DFT results

Crystal & Symmetry & Functional & Total magnetic moment [μB per formula unit] \\
\hline
Zr$_{2}$GeN$_{4}$ & Fd$\bar{3}$m, #227 & r²SCAN & 0.00 \\